Calculated properties

Within r²SCAN+rVV10, Li3Sb3SnTe7 (No. 146) is found to have a net magnetic moment of 0.00 μB/formula unit.
Within r²SCAN+D3, brown phase BaCuNd2O5 (remark: 4f moments left out) is found to have a net magnetic moment of 1.00 μB/formula unit.
Within r2SCAN meta-GGA, V2CuGa (P4/mmm) is found to have a net magnetic moment of 0.00 μB/formula unit.
O4TiW (No. 13) was studied in r2SCAN meta-GGA, where its net magnetic moment equals 0.00 μB/formula unit.
Within r²SCAN+U, O5PuSrZn (No. 15) is found to have a net magnetic moment of 0.00 μB/formula unit.
NbPdZn2 (No. 225) was studied in r2SCAN meta-GGA, where its net magnetic moment equals 0.00 μB/formula unit.
Within r2SCAN meta-GGA, Al4Cu3Ga4Ni (No. 215) is found to have a net magnetic moment of 0.00 μB/formula unit.
SrWN3 (P1) was studied in r²SCAN+rVV10, where its net magnetic moment equals 0.00 μB/formula unit.
NaLi(BF4)2 (C2/m) was studied in DFT (PBE), where its net magnetic moment equals 0.00 μB/formula unit.
Within r²SCAN+rVV10, STe2Y2 (No. 166) is found to have a net magnetic moment of 0.00 μB/formula unit.
Within r²SCAN+U, Ag3Mn4O12Sr (No. 204) is found to have a net magnetic moment of 14.81 μB/formula unit.
Within HSE06+D3, zinc-blende MgS is found to have a net magnetic moment of 0.00 μB/formula unit.
Within r²SCAN+rVV10, BeSiP2 (I-42d) is found to have a net magnetic moment of 0.00 μB/formula unit.
Within r²SCAN+rVV10, Ag2Au3 (No. 83) is found to have a net magnetic moment of 0.00 μB/formula unit.
Within r²SCAN+rVV10, AsK2 (No. 166) is found to have a net magnetic moment of 0.00 μB/formula unit.
CsCl-type FTl was studied in DFT (PBE), where its net magnetic moment equals 0.00 μB/formula unit.
K2CeInBr8 (P2/m) was studied in r²SCAN+U, where its net magnetic moment equals 1.00 μB/formula unit.
BiF3 (No. 225) was studied in DFT (PBE), where its net magnetic moment equals 0.00 μB/formula unit.
Within r2SCAN meta-GGA, Mo19Si5B16 (P-4m2) is found to have a net magnetic moment of 0.00 μB/formula unit.
Within r2SCAN meta-GGA, Cl5KRe (No. 15) is found to have a net magnetic moment of 0.00 μB/formula unit.
Within r2SCAN meta-GGA, AsPPa2 (No. 166) is found to have a net magnetic moment of 0.00 μB/formula unit.
ILa2NiPd (No. 8) was studied in r2SCAN meta-GGA, where its net magnetic moment equals 0.00 μB/formula unit.
Within r2SCAN meta-GGA, Ba16HgO48Sr7U8 (No. 139) is found to have a net magnetic moment of 0.00 μB/formula unit.
Within r2SCAN meta-GGA, CoKMo2O8 (No. 12) (remark: another spin order may be lower) is found to have a net magnetic moment of 4.00 μB/formula unit.
Bi2Br2Ca4Te3 (No. 166) was studied in optB86b-vdW, where its net magnetic moment equals 0.00 μB/formula unit.
Within DFT (PBE), Gd2SeTe (No. 166) is found to have a net magnetic moment of 0.00 μB/formula unit.
LuO3Sb (No. 62) was studied in r²SCAN+rVV10, where its net magnetic moment equals 0.00 μB/formula unit.
La3PtSn (No. 62) was studied in r²SCAN+rVV10 (remark: the magnetic order is undecided), where its net magnetic moment equals 0.79 μB/formula unit.
Within r2SCAN meta-GGA, AsScSe (No. 129) is found to have a net magnetic moment of 0.00 μB/formula unit.
Within r2SCAN meta-GGA, Mo4Re3Si22W4 (No. 12) is found to have a net magnetic moment of 0.00 μB/formula unit.
Within r²SCAN+D4, AlH3Mo3N8OSi2 (No. 8) is found to have a net magnetic moment of 0.00 μB/formula unit.
Cr3Si (Pm-3n) was studied in SCAN (remark: in its own antiferromagnetic order), where its net magnetic moment equals 0.00 μB/formula unit.